Calculated properties

Formula & Space group & Case & Method & Density of states within about 0.4 eV of the Fermi level [states/eV per atom] \\
\hline
rhombohedral Ca2RhAl3 & R-3m, #166 & - & HSE12s+SOC & 0.408 \\
tetragonal Mg9InSn2 & P4/mmm, #123 & Zn_In, sublattice concentration 1/4 & r²SCAN & 0.358 \\